Computed values

Task: estimate the r²SCAN result for tetragonal CuCo2MnN (space group P4/mmm).
Answer: total magnetization 6.58 μB per formula unit

Task: estimate the r²SCAN result for Hf3Ti3NiSb2 (space group P-62m).
Answer: total spin moment per formula unit 0.00 μB

Q: What does TM give for orthorhombic Ni3MnFe (space group Cmcm) (remark: another spin order may be lower)?
A: The total magnetic moment is 8.54 μB per formula unit.

Task: estimate the r²SCAN result for monoclinic CrPbGeO5 (space group C2/c) (remark: another spin order may be lower).
Answer: net magnetic moment 2.0 μB/formula unit

Task: estimate the r²SCAN+rVV10 result for rhombohedral LuCsGeS4 (space group R-3).
Answer: total magnetic moment 0.00 μB/formula unit

Q: What does rev-vdW-DF2 give for tetragonal K2RbI2 (space group P4/nmm)?
A: The total magnetization is 0.00 μB per formula unit.

Task: estimate the HSE12s result for monoclinic NiMn2Pt6Fe3 (space group C2/m) (remark: not the ground state).
Answer: total magnetic moment per formula unit 22.7 μB

Task: estimate the AM05 result for orthorhombic NbRuO4 (space group Cmmm).
Answer: total magnetic moment per formula unit 0.81 μB